{"compound": "AlMnSn", "space_group": "P42/mmc", "method": "SevenNet-l3i5 (machine-learned potential)", "bulk modulus K [GPa]": 78}
{"compound": "HZO", "space_group": "P21", "system": "N_O center, site at 0.43 0.14 0.37, multiplicity 2, Wyckoff letter a", "method": "HSE06", "remark": "further charges may be stable", "zero-phonon transition energy for electron capture by the q = 0 defect [eV]": 3.56, "Franck–Condon relaxation energy on electron trapping by the 0 charge state [eV]": 1.33, "mean phonon energy of the q → q − 1 electron-capture transition with q = 0 [meV]": 54, "lower limit on the Huang–Rhys factor for electron capture by a center of charge 0": 24.5, "configuration-coordinate crossing-point barrier for electron capture by the 0 charge state [eV]": 0.93, "luminescence band maximum for radiative capture of an electron by the defect with charge 0 [eV]": 2.22}
{"compound": "perovskite strontium hafnium sulfide", "system": "V_Hf center", "method": "r2SCAN with HSE06 band edges", "(+4/+2) charge transition level above the VBM [eV]": 0.50, "(+4/+2) charge transition level below the CBM [eV]": 1.82, "(+2/0) charge transition level above the VBM [eV]": 0.74, "(+2/0) charge transition level below the CBM [eV]": 1.58, "(0/-4) charge transition level above the VBM [eV]": 1.27, "(0/-4) charge transition level below the CBM [eV]": 1.06}
{"compound": "Ca8N4Se", "space_group": "F-43m", "method": "r2SCAN", "powder SHG coefficient [pm/V]": 32.4, "maximum second-order NLO coefficient d for co-polarized fundamental and SH waves [pm/V]": 44.2, "n": 2.802, "Miller coefficient [pm/V]": 0.101}